Calculated properties

indium gallium telluride InGaTe3 (space group P21/m); MACE-MPA-0+D3(BJ) (machine-learned potential); unit cell volume (10 atoms) 326.3 Å³
layered LiCoO2 (space group R-3m); B3LYP; unit cell volume (hexagonal axes, Z = 3) 97.68 Å³
hafnium titanium nitride HfTi2N3 (space group I4/mmm); DFT-PBE; unit cell volume 125.9 Å³; number of formula units Z 2; volume per atom 10.49 Å³
magnesium cadmium zinc selenide Mg2CdZnSe4 (space group Cm); DFT-r2SCAN; unit cell volume 415.3 Å³; number of formula units Z 2; volume per atom 25.96 Å³
intermetallic CuIn (space group Pm-3m); DFT-PBE; unit cell volume (Z = 1) 35.60 Å³
Mg4SnSe3Te2 (space group Cm); DFT-PBEsol; unit cell volume 473.1 Å³; number of atoms in the cell 20
strontium titanium oxide SrTi2O5 (space group Pmmn); DFT-r2SCAN; unit cell volume 219.2 Å³; number of formula units Z 2
ScVNi2Sn2 (space group P-4m2); DFT-PBE; unit cell volume 107.5 Å³; number of atoms in the cell 6
SSe5W2Zr (space group Cm); GFN1-xTB (tight binding); unit cell volume 367.0 Å³; number of atoms in the cell 18; volume per atom 20.39 Å³
YNiHgGe2 (space group I-4m2); DFT-HSE06; unit cell volume (Z = 2) 185.3 Å³
NbVO5 (space group P21/c); r2SCAN+rVV10; unit cell volume 885.4 Å³; number of formula units Z 8
ordered Ga0.5Al0.5N (space group Pmc21); revPBE+D3; unit cell volume 89.76 Å³; number of atoms in the cell 8
Ge2Pd9Si2Te4 (space group Cm); OFR2; unit cell volume (34 atoms) 702.4 Å³
rubidium magnesium chromium bromide RbMgCrBr6 (space group P312); DFT-PBEsol; unit cell volume 294.3 Å³; number of formula units Z 1
CGe3Si4 (space group P-43m); PET-OMat-S (machine-learned potential); unit cell volume (Z = 1) 147.5 Å³; volume per atom 18.44 Å³
arsenic telluride (As2Te3) (space group Pnma); HSE06+D3; unit cell volume 541.8 Å³; number of formula units Z 4